Computed values

Tl5Se3 in R-3m; r2SCAN; total spin moment per formula unit: 0.00 μB
pyrophyllite dehydroxylate (Al<sub>2</sub>Si<sub>4</sub>O<sub>11</sub>); r2SCAN+D4; total spin moment: 0.00 μB/formula unit
ScNbN<sub>2</sub>Br<sub>2</sub> in P2/c; r2SCAN+rVV10; net moment: 0.00 μB/formula unit
Mg<sub>2</sub>In<sub>2</sub>Te<sub>5</sub> in C2; r2SCAN; net magnetic moment: 0.00 μB per formula unit
AcBi<sub>2</sub>O<sub>4</sub>I in P4/mmm; r2SCAN+rVV10; total spin moment per formula unit: 0.00 μB
Na<sub>3</sub>Ca<sub>3</sub>AlP<sub>4</sub> in P6<sub>3</sub>mc; r2SCAN; total magnetic moment: 0.00 μB per formula unit
CaVSe<sub>3</sub> in Pnma; HSEsol (remark: another spin order may be lower); total magnetic moment per formula unit: 1.02 μB
Co20Ga3B6 in Fm-3m; r2SCAN; magnetic moment: 23.63 μB/formula unit
Hf<sub>15</sub>CuGe<sub>16</sub> in Cm; PBEsol; total magnetic moment: 0.00 μB per formula unit
TiVO<sub>3</sub> in R3c; AM05 (remark: not the ground state); total spin moment: 2.3 μB per formula unit
KCu5S4 in P-4m2; r2SCAN; total magnetic moment per formula unit: 0.00 Bohr magnetons
Ni<sub>5</sub>Tl in Cmmm; BLYP (remark: another spin order may be lower); total magnetic moment: 1.86 μB/formula unit
Cu3CdTi4O12 in Im-3; r2SCAN; magnetic moment: 0.00 μB/formula unit
Ca<sub>2</sub>CuSe<sub>3</sub> in Pnma; r2SCAN; magnetic moment per formula unit: 0.00 μB
rutile vanadium(IV) oxide; GAM; total spin moment per formula unit: 1.00 μB
KGaV<sub>2</sub>O<sub>7</sub> in P2<sub>1</sub>; r2SCAN+U; total spin moment: 0.00 μB per formula unit